DFT results

Ta12Ag6N5 (C2/m); DFT-PBEsol; unit cell volume (Z = 2): 672.5 Å³